Simulation summary

ordered Hf0.5Zr0.5Fe2 [F-43m] | r2SCAN, quasi-harmonic to first order | r²SCAN orientation-averaged coefficient of linear thermal expansion at 300 K 7.9 ×10⁻⁶ K⁻¹ | mean linear CTE (300–1000 K, r2SCAN) 8.4 ×10⁻⁶ K⁻¹ | r2SCAN Grüneisen parameter γ at 300 K 1.29 | (∂P/∂T)_V at 300 K (r2SCAN) 3.40 MPa/K
VO2(B) [C2/m] | r2SCAN, quasi-harmonic to first order | r²SCAN orientation-averaged coefficient of linear thermal expansion at 300 K 4.6 ×10⁻⁶ K⁻¹ | mean linear CTE (300–1000 K, r2SCAN) 5.3 ×10⁻⁶ K⁻¹ | r2SCAN Grüneisen parameter γ at 300 K 0.81 | (∂P/∂T)_V at 300 K (r2SCAN) 2.28 MPa/K [measured: VO2 (monoclinic, low-temperature, P21/c): linear thermal expansion coefficient 6.4 10⁻⁶/K (290 to 335 K, average over directions)]